Calculated properties

[r²SCAN] La₂Ag₃Zn₂ (Cmcm): volume-normalized absorption cross section of a small nanosphere in water (400–700 nm) = 25 μm²/μm³, volume-normalized absorption cross section of a small nanosphere in water (700–1350 nm) = 4.7 μm²/μm³